| Crystal | Symmetry | Case | Method | Result |
|---|---|---|---|---|
| hexagonal Na6ZnS4 | #186 | - | r²SCAN | first-neighbor distance r(Zn–S) 2.35 angstrom; first-neighbor distance r(Na–S) 2.73 angstrom |
| hexagonal Ni6Sn2P | #189 | - | r²SCAN | intraband plasma frequency 3.72 eV; rms electron group velocity at EF 5.47 ×10⁵ m/s; interconnect figure of merit ρλ 20.2 ×10⁻¹⁶ Ω m²; min. plasma freq. 3.55 eV; maximum plasma frequency 3.80 eV; ρ × λ (best axis) 18.6 ×10⁻¹⁶ Ω m² |
| Pd2CuAg2 | C2/c | - | r²SCAN | average partial charge on palladium by Bader partitioning -0.19 e; average partial charge on copper by Bader partitioning 0.23 e; average partial charge on silver by Bader partitioning 0.07 e |
| orthorhombic SrO3 | #41 | at 300 kelvin | r²SCAN | ω at 50% κph accumulation 57 cm-1 |